RbBaGaBi2 (Cmc21)
functional: r²SCAN
net magnetic moment per formula unit: 0.00 μB

monoclinic niobium oxide diiodide (NbOI₂) (C2, No. 5)
functional: r2SCAN+rVV10
net magnetic moment per formula unit: 0.00 μB

orthorhombic yttrium orthovanadate (YVO₄) (Cmcm, No. 63)
functional: r²SCAN
net magnetic moment per formula unit: 0.00 μB

Ti8Ir2Ga (C2/m)
functional: r²SCAN
net magnetic moment per formula unit: 0.00 μB

3R-silver ferrite
functional: r2SCAN+U
net magnetic moment per formula unit: 0.00 μB

MnNiGa (I4mm)
functional: PBEsol
net magnetic moment per formula unit: 2.72 μB

trigonal TaB₆ (tantalum boride) (P3̄m1, No. 164)
functional: r²SCAN
net magnetic moment per formula unit: 0.00 μB

monoclinic NaAcGeS₄ (P2₁, No. 4)
functional: PBEsol
net magnetic moment per formula unit: 0.00 μB